* potassium lithium fluoride KLiF<sub>2</sub> (space group C2/c, #15): HSE06 volume of the conventional unit cell 243.7 Å³, number of atoms in the cell 16, volume per atom 15.23 Å³
* YZrNi<sub>4</sub> intermetallic (space group F-43m, #216): r2SCAN volume of the conventional unit cell (24 atoms) 345.4 Å³, volume per atom 14.39 Å³
* germanium(IV) sulfide (GeS<sub>2</sub>) (space group P2<sub>1</sub>/c, #14): r2SCAN+D3(BJ) volume of the conventional unit cell 288.8 Å³, number of formula units Z 4
* Ba<sub>2</sub>SiGeO<sub>6</sub> (space group P2<sub>1</sub>, #4): rigid-ion Morse (force field) volume of the conventional unit cell (20 atoms) 341.4 Å³